At the r2SCAN+rVV10 level, (N₂H₆)₂(N₂H₅)₂(P₆O₁₈) [#2] shows a me* (20° from [101]) of 0.59 m_e, a me* (7° from [1−10]) of 0.63 m_e and a me* (4° from [11−1]) of 1.2 m_e.
At the r2SCAN+rVV10 level, Cs₂Bi₂PaTe₆ [#12] shows a me* along b of 1.5 m_e, an electron effective mass along a direction 3° from [100] of 2.3 m_e and an electron effective mass at 3° from c* of 13 m_e.
At the r2SCAN+rVV10 level, C₆H₆IN [#145] shows an electron eff. mass (ab plane) of 6.9 m_e and an effective electron mass in the c direction of 1.8 m_e.
According to r2SCAN+U, Ba₃U₂VO₉ [#164] has an electron eff. mass (ab plane) of 3.0 m_e and an effective electron mass in the c direction of 26 m_e.
According to DFT (r2SCAN), K₂SiN₂ [#72] has an electron effective mass along the a axis of 0.37 m_e, an effective electron mass in the c direction of 0.42 m_e and a me* along b of 0.47 m_e.
At the DFT (r2SCAN) level, LaCoH₆ [#166] shows an electron eff. mass (ab plane) of 0.74 m_e and an effective electron mass in the c direction of 0.82 m_e.
At the r2SCAN+rVV10 level, K₂LiNp₃S₈ [#1] shows an electron effective mass along [110] of 1.4 m_e and an electron effective mass along [1−10] of 5.6 m_e.
According to DFT (r2SCAN), TmAgHfS₄ [#74] has a me* along b of 0.34 m_e, an electron effective mass along the a axis of 0.35 m_e and an effective electron mass in the c direction of 0.78 m_e.